V2LaCaO6 (space group Pm, monoclinic) was studied in r²SCAN+U, where its electrons per atom (filled shells, O 2p) equals 5.0 and its band centre from the valence band top (filled shells, O 2p) equals -4.35 eV.
The (310) surface of ScIn(PO4)2 (space group I-4m2) (ending in O over O, InPO (out of InPO2) and O, from the bulk band edges) was studied in HSE06, where its surface ionization energy equals 9.2 eV.
Within r²SCAN+rVV10, amorphous In57Ga33Si10 oxide (remark: a learned potential made the glass) is found to have a harmonic heat capacity (500 K) of 0.486 J/(g K) and a harmonic heat capacity (600 K) of 0.503 J/(g K).
BiCaLi (space group Pnma, orthorhombic) was studied in r²SCAN+rVV10, where its energy above hull equals 0.0 meV/atom, its cohesive energy equals 3.10 eV/atom, its density equals 5.53 g/cm³ and its formation energy with spin-orbit coupling equals -0.943 eV/atom.